First-principles data

CeVI6 [P-31m] by r2SCAN+U+rVV10 => quadrupole coupling size (I) 337 MHz, highest NQR line (I) 92.9 MHz
tetragonal PdRuSrAs$_2$ [I$\bar{4}$m2] by r2SCAN => quadrupole coupling size (Ru) 22.2 MHz, highest NQR line (Ru) 6.65 MHz, field gradient Vzz (As) 4.59 ×10²¹ V/m², field gradient's asymmetry (As) 0.07, quadrupole coupling size (As) 34.5 MHz, highest NQR line (As) 17.3 MHz
tetragonal Mn$_2$Hf$_3$Mg [P4/mmm] by r2SCAN => quadrupole coupling size (Mn) 15.2 MHz, highest NQR line (Mn) 4.55 MHz
rhombohedral PdRu$_2$Y$_4$ [R$\bar{3}$m] by r2SCAN => quadrupole coupling size (Pd) 5.11 MHz, highest NQR line (Pd) 1.53 MHz
rhombohedral Al$_3$Ca$_2$Si [R$\bar{3}$m] by r2SCAN => quadrupole coupling size (Al) 5.81 MHz, highest NQR line (Al) 1.67 MHz, field gradient Vzz (Si) 2.10 ×10²¹ V/m², field gradient's asymmetry (Si) 0.00
orthorhombic GaInCu [Pmmm] by r2SCAN => quadrupole coupling size (In) 59.7 MHz, highest NQR line (In) 9.80 MHz, field gradient Vzz (Ga) -6.73 ×10²¹ V/m², field gradient's asymmetry (Ga) 0.40, quadrupole coupling size (Ga) 27.8 MHz, highest NQR line (Ga) 14.3 MHz
orthorhombic ZnNa$_2$KF$_5$ [Immm] by r2SCAN => quadrupole coupling size (Na) 2.23 MHz, highest NQR line (Na) 1.23 MHz, field gradient Vzz (Zn) -1.00 ×10²¹ V/m², field gradient's asymmetry (Zn) 0.72, quadrupole coupling size (Zn) 2.94 MHz, highest NQR line (Zn) 0.814 MHz
Y3PdZn3Ge2 [P-62m] by r2SCAN => quadrupole coupling size (Ge) 44.5 MHz, highest NQR line (Ge) 7.41 MHz
tetragonal In$_8$CoMg$_2$ [P4/mmm] by r2SCAN => quadrupole coupling size (Co) 11.7 MHz, highest NQR line (Co) 2.50 MHz
monoclinic InBa$_3$Ge [C2/m] by r2SCAN => quadrupole coupling size (Ge) 30.5 MHz, highest NQR line (Ge) 5.08 MHz
monoclinic Sr$_2$CN$_2$I$_2$ [C2/m] by r2SCAN+rVV10 => quadrupole coupling size (I) 103 MHz, highest NQR line (I) 30.5 MHz
monoclinic NiCoTi$_4$As$_2$ [Pm] by r2SCAN => quadrupole coupling size (Ni) 10.0 MHz, highest NQR line (Ni) 5.27 MHz
K2CuNbSe4 [Fddd] by r2SCAN+rVV10 => quadrupole coupling size (Cu) 7.31 MHz, highest NQR line (Cu) 3.81 MHz, field gradient Vzz (Nb) -4.03 ×10²¹ V/m², field gradient's asymmetry (Nb) 0.83, quadrupole coupling size (Nb) 31.2 MHz, highest NQR line (Nb) 4.90 MHz
tetragonal RuYLa$_2$Ca [P4/mmm] by r2SCAN => quadrupole coupling size (La) 17.4 MHz, highest NQR line (La) 3.51 MHz, field gradient Vzz (Y) -10.4 ×10²¹ V/m², field gradient's asymmetry (Y) 0.00, field gradient Vzz (Ru) -2.34 ×10²¹ V/m², field gradient's asymmetry (Ru) 0.00
Rb2Sc2TiS6 [C2/m] by r2SCAN+rVV10 => quadrupole coupling size (Sc) 0.856 MHz, highest NQR line (Sc) 0.178 MHz, field gradient Vzz (Ti) -0.38 ×10²¹ V/m², field gradient's asymmetry (Ti) 0.56, quadrupole coupling size (Ti) 2.26 MHz, highest NQR line (Ti) 0.469 MHz
monoclinic Ca$_2$LiIO$_6$ [P2$_1$/c] by r2SCAN => quadrupole coupling size (Ca) 2.23 MHz, highest NQR line (Ca) 0.473 MHz, field gradient Vzz (I) 0.60 ×10²¹ V/m², field gradient's asymmetry (I) 0.89, quadrupole coupling size (I) 10.0 MHz, highest NQR line (I) 2.70 MHz
triclinic C$_{15}$H$_{12}$N$_2$OS [P$\bar{1}$] by r2SCAN+rVV10 => quadrupole coupling size (S) 25.3 MHz, highest NQR line (S) 13.4 MHz
tetragonal MoHf$_2$B$_2$ [P4/mbm] by r2SCAN => quadrupole coupling size (Mo) 4.66 MHz, highest NQR line (Mo) 1.40 MHz, field gradient Vzz (B) 0.41 ×10²¹ V/m², field gradient's asymmetry (B) 0.33, quadrupole coupling size (B) 0.402 MHz, highest NQR line (B) 0.205 MHz
EuCo2(AsO4)2 [R-3] by r2SCAN+U => quadrupole coupling size (Co) 106 MHz, highest NQR line (Co) 22.6 MHz, field gradient Vzz (As) -7.55 ×10²¹ V/m², field gradient's asymmetry (As) 0.00, quadrupole coupling size (As) 56.7 MHz, highest NQR line (As) 28.4 MHz
orthorhombic Ga$_2$In$_2$Mg$_5$ [Cmce] by r2SCAN => quadrupole coupling size (Ga) 5.61 MHz, highest NQR line (Ga) 2.84 MHz
hexagonal RuVB [P$\bar{6}$2m] by r2SCAN => quadrupole coupling size (Ru) 85.5 MHz, highest NQR line (Ru) 25.6 MHz
hexagonal CoCrGe [P6$_3$/mmc] by r2SCAN => quadrupole coupling size (Co) 21.5 MHz, highest NQR line (Co) 4.60 MHz, field gradient Vzz (Ge) 9.34 ×10²¹ V/m², field gradient's asymmetry (Ge) 0.00, quadrupole coupling size (Ge) 44.3 MHz, highest NQR line (Ge) 7.38 MHz
NiPd2Pt3 [C2/c] by r2SCAN => quadrupole coupling size (Pd) 23.6 MHz, highest NQR line (Pd) 6.40 MHz
Ba7InBi2O2 [I4/mmm] by r2SCAN+rVV10 => quadrupole coupling size (Bi) 122 MHz, highest NQR line (Bi) 20.2 MHz, field gradient Vzz (O) 3.37 ×10²¹ V/m², field gradient's asymmetry (O) 0.01, quadrupole coupling size (O) 2.09 MHz, highest NQR line (O) 0.626 MHz
tetragonal AuMnAsO [P4/nmm] by r2SCAN => quadrupole coupling size (As) 31.7 MHz, highest NQR line (As) 15.9 MHz, field gradient Vzz (O) -5.32 ×10²¹ V/m², field gradient's asymmetry (O) 0.00, quadrupole coupling size (O) 3.29 MHz, highest NQR line (O) 0.988 MHz
rhombohedral LiTiSnP$_3$O$_{12}$ [R3c] by r2SCAN => quadrupole coupling size (Ti) 2.54 MHz, highest NQR line (Ti) 0.544 MHz, field gradient Vzz (Sn) 1.11 ×10²¹ V/m², field gradient's asymmetry (Sn) 0.00, field gradient Vzz (P) 1.09 ×10²¹ V/m², field gradient's asymmetry (P) 0.41
monoclinic CrLiP$_2$S$_6$ [C2/c] by r2SCAN+rVV10 => quadrupole coupling size (Cr) 0.853 MHz, highest NQR line (Cr) 0.455 MHz, field gradient Vzz (P) 0.62 ×10²¹ V/m², field gradient's asymmetry (P) 0.80
monoclinic NiMgLa$_2$O$_6$ [C2/m] by r2SCAN+U => quadrupole coupling size (Mg) 0.846 MHz, highest NQR line (Mg) 0.248 MHz, field gradient Vzz (Ni) -0.34 ×10²¹ V/m², field gradient's asymmetry (Ni) 0.44, quadrupole coupling size (Ni) 1.34 MHz, highest NQR line (Ni) 0.690 MHz
monoclinic KSbBr$_4$ [C2/c] by r2SCAN+rVV10 => quadrupole coupling size (Sb) 24.2 MHz, highest NQR line (Sb) 6.41 MHz
CrNi9Cu2 [P4/mmm] by r2SCAN => quadrupole coupling size (Cu) 1.25 MHz, highest NQR line (Cu) 0.627 MHz
ScMoO4Cl [C2/m] by r2SCAN => quadrupole coupling size (Mo) 0.731 MHz, highest NQR line (Mo) 0.206 MHz, field gradient Vzz (Cl) -5.48 ×10²¹ V/m², field gradient's asymmetry (Cl) 0.50, quadrupole coupling size (Cl) 10.8 MHz, highest NQR line (Cl) 5.64 MHz
rhombohedral Zn$_{17}$ZrCa [R3m] by r2SCAN => quadrupole coupling size (Zr) 1.39 MHz, highest NQR line (Zr) 0.417 MHz